Computed values

Y4FeAs4O [P-4m2] was studied in r2SCAN+rVV10, where its volume of the unit cell (Z = 2) equals 430.4 Å³ and its volume per atom equals 21.52 Å³.
AuBaSn₂Zn [I4̄m2] was studied in DFT-r2SCAN, where its unit cell volume equals 262.8 Å³ and its number of formula units Z equals 2.
GeLi₉Si₂ [Immm] was studied in MACE-MPA-0 (machine-learned potential), where its unit cell volume (Z = 2) equals 360.1 Å³ and its volume per atom equals 15.00 Å³.
Within DFT-r2SCAN, BiCsTe₂ [R3m] is found to have a volume of the unit cell (hexagonal axes, Z = 3) of 498.6 Å³.